Calculated properties

ZrTaGa (space group P4/nmm)
functional: r2SCAN
energy above the convex hull: 26 meV/atom
cohesive energy: 5.95 eV per atom
D(E_F): 0.78 per eV per atom
γ_bare: 5.49 mJ/(mol K²)
mass per unit volume: 9.98 g cm⁻³
E_form (SOC): -0.457 eV per atom

Ti2CAs (space group R-3m)
functional: PBEsol+DMFT
Sommerfeld parameter γ: 6.508 mJ/(mol K²)

Ca2IrPt3Si4 (space group P-4m2)
functional: r2SCAN
energy above the convex hull: 0.0 meV/atom
cohesive energy: 5.72 eV per atom
D(E_F): 0.29 per eV per atom
γ_bare: 6.8 mJ/(mol K²)
mass per unit volume: 9.46 g cm⁻³
E_form (SOC): -1.011 eV per atom

lithium magnesium aluminum hydride (LiMgAlH6) (space group P321)
functional: r2SCAN
heat capacity C_v at 50 K: 7.2 J/(mol K)
heat capacity C_v at 100 K: 30.6 J/(mol K)
heat capacity C_v at 200 K: 67.5 J/(mol K)
heat capacity C_v at 298 K: 96.3 J/(mol K)
heat capacity C_v at 600 K: 159.3 J/(mol K)
heat capacity C_v at 1000 K: 194.4 J/(mol K)

CaCu2Al3 (space group P6/mmm)
functional: r2SCAN
energy above the convex hull: 0.0 meV/atom
cohesive energy: 3.80 eV per atom
D(E_F): 0.25 per eV per atom
γ_bare: 3.54 mJ/(mol K²)
mass per unit volume: 4.06 g cm⁻³

Mg-Zn-In compound Mg6Zn6In (space group Immm)
functional: r2SCAN
energy above the convex hull: 99 meV/atom
cohesive energy: 1.70 eV per atom
D(E_F): 0.38 per eV per atom
γ_bare: 11.6 mJ/(mol K²)
mass per unit volume: 4.50 g cm⁻³

Ta3Nb4Au2 (space group C2/m)
functional: r2SCAN
energy above the convex hull: 94 meV/atom
cohesive energy: 6.30 eV per atom
D(E_F): 0.85 per eV per atom
γ_bare: 17.91 mJ/(mol K²)
mass per unit volume: 13.55 g cm⁻³
E_form (SOC): -0.053 eV per atom

Fe-Pt compound Fe2Pt (space group I41/amd)
functional: r2SCAN
energy above the convex hull: 34 meV/atom
cohesive energy: 5.22 eV per atom
D(E_F): 0.64 per eV per atom
γ_bare: 4.53 mJ/(mol K²)
mass per unit volume: 12.69 g cm⁻³
E_form (SOC): -0.211 eV per atom

Sc-Cu-Ga compound ScCuGa (space group P-62m)
functional: r2SCAN
energy above the convex hull: 28 meV/atom
cohesive energy: 4.12 eV per atom
D(E_F): 0.32 per eV per atom
γ_bare: 2.25 mJ/(mol K²)
mass per unit volume: 6.13 g cm⁻³

Sr-Pd-Pt-Au compound Sr8PdPtAu2 (space group P2/m)
functional: r2SCAN
energy above the convex hull: 9 meV/atom
cohesive energy: 3.17 eV per atom
D(E_F): 0.48 per eV per atom
γ_bare: 13.7 mJ/(mol K²)
mass per unit volume: 4.83 g cm⁻³
E_form (SOC): -0.571 eV per atom

Ru2GaAl (space group P4/mmm)
functional: PBEsol+DMFT
Sommerfeld parameter γ: 9.660 mJ/(mol K²)

Hf-Nb-Mn compound HfNbMn (space group Imma)
functional: r2SCAN
energy above the convex hull: 50 meV/atom
cohesive energy: 5.39 eV per atom
D(E_F): 0.60 per eV per atom
γ_bare: 4.26 mJ/(mol K²)
mass per unit volume: 10.16 g cm⁻³
E_form (SOC): -0.048 eV per atom

Zr-Rh-Au compound ZrRhAu2 (space group I-4m2)
functional: r2SCAN
energy above the convex hull: 11 meV/atom
cohesive energy: 5.12 eV per atom
D(E_F): 0.33 per eV per atom
γ_bare: 3.08 mJ/(mol K²)
mass per unit volume: 14.34 g cm⁻³
E_form (SOC): -0.649 eV per atom

PbFCl-type NdSF
functional: r2SCAN
heat capacity C_v at 50 K: 13.8 J/(mol K)
heat capacity C_v at 100 K: 37.8 J/(mol K)
heat capacity C_v at 200 K: 60.9 J/(mol K)
heat capacity C_v at 298 K: 68.1 J/(mol K)
heat capacity C_v at 600 K: 72.9 J/(mol K)
heat capacity C_v at 1000 K: 74.1 J/(mol K)

LaBi5 (space group Cmmm)
functional: r2SCAN+rVV10
energy above the convex hull: 91 meV/atom
cohesive energy: 3.18 eV per atom
D(E_F): 0.51 per eV per atom
γ_bare: 7.26 mJ/(mol K²)
mass per unit volume: 10.5 g cm⁻³
E_form (SOC): -0.352 eV per atom

nickel gold tin antimonide (Ni3AuSn2Sb) (space group Cm), +2% (001) biaxial strain
functional: PBEsol+DMFT
Sommerfeld parameter γ: 9.828 mJ/(mol K²)

indium bismuth antimonide (In15Bi4Sb) (space group P4/mmm)
functional: r2SCAN+rVV10
energy above the convex hull: 77 meV/atom
cohesive energy: 2.59 eV per atom
D(E_F): 0.47 per eV per atom
γ_bare: 22.4 mJ/(mol K²)
mass per unit volume: 8.11 g cm⁻³
E_form (SOC): 0.035 eV per atom

yttrium zirconium antimonide (Y4ZrSb5) (space group I4/m)
functional: r2SCAN+rVV10
energy above the convex hull: 33 meV/atom
cohesive energy: 4.99 eV per atom
D(E_F): 0.26 per eV per atom
γ_bare: 6.1 mJ/(mol K²)
mass per unit volume: 6.19 g cm⁻³
E_form (SOC): -1.260 eV per atom

Pt-Au-In-Bi compound PtAu2In2Bi2 (space group C2/m)
functional: r2SCAN+rVV10
energy above the convex hull: 38 meV/atom
cohesive energy: 3.68 eV per atom
D(E_F): 0.31 per eV per atom
γ_bare: 5.11 mJ/(mol K²)
mass per unit volume: 12.19 g cm⁻³
E_form (SOC): -0.199 eV per atom

ScRhSnAl4 (space group P4/mmm), -1% biaxial strain in the (100) plane
functional: PBEsol+DMFT
Sommerfeld parameter γ: 5.432 mJ/(mol K²)

V-Cr compound V4Cr5 (space group I4/mmm), (110)-oriented surface, 6.1-Å-thick slab
functional: PBEsol+DMFT
Sommerfeld parameter γ: 41.571 mJ/(mol K²)

Ti-Ni-Pt compound TiNi2Pt (space group Cmcm)
functional: r2SCAN
energy above the convex hull: 0.0 meV/atom
cohesive energy: 5.58 eV per atom
D(E_F): 0.23 per eV per atom
γ_bare: 2.20 mJ/(mol K²)
mass per unit volume: 11.81 g cm⁻³
E_form (SOC): -0.662 eV per atom

C3H4N4 (space group P-1)
functional: r2SCAN+rVV10
heat capacity C_v at 50 K: 25 J/(mol K)
heat capacity C_v at 100 K: 46 J/(mol K)
heat capacity C_v at 200 K: 73 J/(mol K)
heat capacity C_v at 298 K: 102 J/(mol K)
heat capacity C_v at 600 K: 172 J/(mol K)
heat capacity C_v at 1000 K: 216 J/(mol K)

gallium aluminum antimonide (GaAlSb2) (space group P-4m2)
functional: r2SCAN+rVV10
heat capacity C_v at 50 K: 33.2 J/(mol K)
heat capacity C_v at 100 K: 61.6 J/(mol K)
heat capacity C_v at 200 K: 85.6 J/(mol K)
heat capacity C_v at 298 K: 92.8 J/(mol K)
heat capacity C_v at 600 K: 98.0 J/(mol K)
heat capacity C_v at 1000 K: 99.2 J/(mol K)

strontiofluorite (strontium difluoride) (SrF2), CaF2-type starting structure
functional: PBEsol
orientation-averaged linear thermal expansion coefficient α_L(300 K): 17.82 10⁻⁶/K
Grüneisen parameter at 300 K: 1.682
heat capacity at constant pressure (300 K): 69.78 J/(mol K)
absolute entropy at 298.15 K: 82.05 J/(mol K)
lab value: linear thermal expansion coefficient = 18 10⁻⁶/K (fluorite, 300 K), Grüneisen parameter = 1.62 (fluorite, thermal expansion data), heat capacity = 69.9 J/(mol K) (295 K), standard entropy = 82.13 J/(mol K) (298 K)

Fr2NaI (space group P4/mmm)
functional: r2SCAN+rVV10
energy above the convex hull: 59 meV/atom
D(E_F): 0.33 per eV per atom
γ_bare: 3.12 mJ/(mol K²)
mass per unit volume: 4.15 g cm⁻³
E_form (SOC): -0.810 eV per atom

rubidium cerium magnesium selenide (Rb3Ce2MgSe6) (space group C2/m)
functional: r2SCAN+rVV10
energy above the convex hull: 20 meV/atom
cohesive energy: 4.20 eV per atom
D(E_F): 0.91 per eV per atom
γ_bare: 25.6 mJ/(mol K²)
mass per unit volume: 4.68 g cm⁻³

CoSb2O4 (space group P42/m)
functional: r2SCAN+U
vib. entropy (50 K): 18.9 J/(mol K)
vib. entropy (100 K): 53.2 J/(mol K)
vib. entropy (200 K): 117.6 J/(mol K)
vib. entropy (298 K): 168.7 J/(mol K)
vib. entropy (600 K): 276.5 J/(mol K)
vib. entropy (1000 K): 361.9 J/(mol K)

molybdenum silicide (MoSi) (space group Cmcm)
functional: PBEsol+DMFT
Sommerfeld parameter γ: 2.738 mJ/(mol K²)

CrAl10 (space group Fd-3m)
functional: r2SCAN
energy above the convex hull: 51 meV/atom
cohesive energy: 3.60 eV per atom
D(E_F): 0.40 per eV per atom
γ_bare: 10.2 mJ/(mol K²)
mass per unit volume: 2.94 g cm⁻³

Fe6AlGe (space group P4/mmm)
functional: r2SCAN
energy above the convex hull: 32 meV/atom
cohesive energy: 4.53 eV per atom
D(E_F): 0.55 per eV per atom
γ_bare: 10.48 mJ/(mol K²)
mass per unit volume: 7.44 g cm⁻³

copper zirconium nitride (CuZr2N3) (space group R-3m)
functional: PET-MAD, harmonic, on a structure that the potential relaxed and DFT didn't
upper-to-lower edge frequency ratio of the lowest phonon band gap (machine-learning potential, 1 if no gap): 1.03
MLIP zero-point energy E_ZPE: 65.6 meV/atom
vibrational entropy at 298 K from a machine-learning potential: 125.4 J/(mol K)